Calculated properties

## Pu$_{2}$Rb$_{2}$Se$_{6}$Ti [C2/m]
r2SCAN+rVV10 results
Pu local moment: 4.77 Bohr magnetons
Ti local moment: 0.20 Bohr magnetons

## Co$_{2}$Ti$_{3}$Zn$_{3}$ [P$\bar{6}$2m]
DFT-r2SCAN results
main component V$_{zz}$ of the EFG tensor at Ti: 3.87 ×10²¹ V/m²
EFG asymmetry parameter η at the Ti site: 0.54
magnitude of the Ti quadrupole coupling constant: 23.1 MHz
highest NQR transition frequency for Ti: 4.81 MHz
main component V$_{zz}$ of the EFG tensor at Co: 4.55 ×10²¹ V/m²
EFG asymmetry parameter η at the Co site: 0.00